Simulation summary

According to DFT (r2SCAN), Ti4CP2N (space group P-3m1, no. 164) has a bare plasma frequency ωpl of 3.56 eV, a root-mean-square Fermi velocity of 3.77 ×10⁵ m/s, an interconnect figure of merit ρλ of 14.9 ×10⁻¹⁶ Ω m², a minimum plasma frequency of 2.98 eV, a largest intraband plasma frequency of 3.82 eV and a ρλ along the most favorable axis of 13.0 ×10⁻¹⁶ Ω m².
At the DFT (r2SCAN) level, ZrPd6Zn (space group P4/mmm, no. 123) shows a bare plasma frequency ωpl of 3.94 eV, a root-mean-square Fermi velocity of 4.16 ×10⁵ m/s, an interconnect figure of merit ρλ of 15.7 ×10⁻¹⁶ Ω m², a minimum plasma frequency of 3.79 eV, a largest intraband plasma frequency of 4.22 eV and a ρλ along the most favorable axis of 12.6 ×10⁻¹⁶ Ω m².
According to DFT (r2SCAN), Pd2CuZn6 (space group P6/mmm, no. 191) has a bare plasma frequency ωpl of 6.95 eV, a root-mean-square Fermi velocity of 8.76 ×10⁵ m/s, an interconnect figure of merit ρλ of 10.7 ×10⁻¹⁶ Ω m², a minimum plasma frequency of 5.91 eV, a largest intraband plasma frequency of 7.42 eV and a ρλ along the most favorable axis of 10.3 ×10⁻¹⁶ Ω m².
At the DFT (r2SCAN) level, Y2In3Al3 (space group Pmmm, no. 47) shows a bare plasma frequency ωpl of 5.57 eV, a root-mean-square Fermi velocity of 8.29 ×10⁵ m/s, an interconnect figure of merit ρλ of 14.5 ×10⁻¹⁶ Ω m², a minimum plasma frequency of 5.40 eV, a largest intraband plasma frequency of 5.67 eV and a ρλ along the most favorable axis of 13.8 ×10⁻¹⁶ Ω m².
At the DFT (r2SCAN) level, Ti4RuBi2 (space group I4/mcm, no. 140) shows a bare plasma frequency ωpl of 1.45 eV, a root-mean-square Fermi velocity of 1.89 ×10⁵ m/s, an interconnect figure of merit ρλ of 46.5 ×10⁻¹⁶ Ω m², a minimum plasma frequency of 0.94 eV, a largest intraband plasma frequency of 2.13 eV and a ρλ along the most favorable axis of 21.6 ×10⁻¹⁶ Ω m².
At the DFT (r2SCAN) level, La2MgIn (space group Pmmm, no. 47) shows a bare plasma frequency ωpl of 2.93 eV, a root-mean-square Fermi velocity of 3.48 ×10⁵ m/s, an interconnect figure of merit ρλ of 22.1 ×10⁻¹⁶ Ω m², a minimum plasma frequency of 2.67 eV, a largest intraband plasma frequency of 3.17 eV and a ρλ along the most favorable axis of 19.3 ×10⁻¹⁶ Ω m².
At the DFT (r2SCAN) level, CePuAl4 (space group F-43m, no. 216) shows a bare plasma frequency ωpl of 3.53 eV, a root-mean-square Fermi velocity of 3.82 ×10⁵ m/s, an interconnect figure of merit ρλ of 17.8 ×10⁻¹⁶ Ω m² and a spin polarization P of the electric current of -53 %.
At the DFT (r2SCAN) level, LiYPt2Ge2 (space group P-3m1, no. 164) shows a bare plasma frequency ωpl of 5.84 eV, a root-mean-square Fermi velocity of 6.84 ×10⁵ m/s, an interconnect figure of merit ρλ of 10.9 ×10⁻¹⁶ Ω m², a minimum plasma frequency of 4.27 eV, a largest intraband plasma frequency of 6.48 eV and a ρλ along the most favorable axis of 9.54 ×10⁻¹⁶ Ω m².
According to DFT (r2SCAN), Ti2Cr4C3As3 (space group C2/c) has a bare plasma frequency ωpl of 1.72 eV, a root-mean-square Fermi velocity of 2.11 ×10⁵ m/s, an interconnect figure of merit ρλ of 37.5 ×10⁻¹⁶ Ω m², a minimum plasma frequency of 1.29 eV, a largest intraband plasma frequency of 2.35 eV and a ρλ along the most favorable axis of 21.7 ×10⁻¹⁶ Ω m².
At the DFT (r2SCAN) level, Mg4Ag3Au2 (space group C2/m, no. 12) shows a bare plasma frequency ωpl of 7.58 eV, a root-mean-square Fermi velocity of 11.9 ×10⁵ m/s, an interconnect figure of merit ρλ of 10.5 ×10⁻¹⁶ Ω m², a minimum plasma frequency of 7.05 eV, a largest intraband plasma frequency of 7.86 eV and a ρλ along the most favorable axis of 9.86 ×10⁻¹⁶ Ω m².
According to DFT (r2SCAN), YMnCoSi2 (space group I-4m2, no. 119) has a bare plasma frequency ωpl of 3.20 eV, a root-mean-square Fermi velocity of 3.35 ×10⁵ m/s, an interconnect figure of merit ρλ of 19.3 ×10⁻¹⁶ Ω m², a minimum plasma frequency of 2.83 eV, a largest intraband plasma frequency of 3.82 eV and a ρλ along the most favorable axis of 15.2 ×10⁻¹⁶ Ω m².
At the DFT (r2SCAN) level, AgAu5Al4 (space group Immm, no. 71) shows a bare plasma frequency ωpl of 5.67 eV, a root-mean-square Fermi velocity of 8.55 ×10⁵ m/s, an interconnect figure of merit ρλ of 14.1 ×10⁻¹⁶ Ω m², a minimum plasma frequency of 5.57 eV, a largest intraband plasma frequency of 5.78 eV and a ρλ along the most favorable axis of 12.5 ×10⁻¹⁶ Ω m².
According to DFT (r2SCAN), NbRh6Ga5 (space group Immm, no. 71) has a bare plasma frequency ωpl of 3.52 eV, a root-mean-square Fermi velocity of 4.43 ×10⁵ m/s, an interconnect figure of merit ρλ of 18.6 ×10⁻¹⁶ Ω m², a minimum plasma frequency of 1.65 eV, a largest intraband plasma frequency of 5.13 eV and a ρλ along the most favorable axis of 9.10 ×10⁻¹⁶ Ω m².
At the DFT (r2SCAN) level, MgCuAl (space group Amm2, no. 38) shows a bare plasma frequency ωpl of 4.20 eV, a root-mean-square Fermi velocity of 6.49 ×10⁵ m/s, an interconnect figure of merit ρλ of 19.4 ×10⁻¹⁶ Ω m², a minimum plasma frequency of 4.04 eV, a largest intraband plasma frequency of 4.36 eV and a ρλ along the most favorable axis of 18.9 ×10⁻¹⁶ Ω m².
According to DFT (r2SCAN), EuBe2P2 (space group P-3m1) has a bare plasma frequency ωpl of 1.61 eV, a root-mean-square Fermi velocity of 2.85 ×10⁵ m/s, an interconnect figure of merit ρλ of 63.6 ×10⁻¹⁶ Ω m², a minimum plasma frequency of 0.86 eV, a largest intraband plasma frequency of 1.87 eV and a ρλ along the most favorable axis of 49.6 ×10⁻¹⁶ Ω m².
At the DFT (r2SCAN) level, HfZr2AgN (space group P4/mmm, no. 123) shows a bare plasma frequency ωpl of 4.01 eV, a root-mean-square Fermi velocity of 4.84 ×10⁵ m/s, an interconnect figure of merit ρλ of 15.0 ×10⁻¹⁶ Ω m², a minimum plasma frequency of 3.83 eV, a largest intraband plasma frequency of 4.09 eV and a ρλ along the most favorable axis of 14.6 ×10⁻¹⁶ Ω m².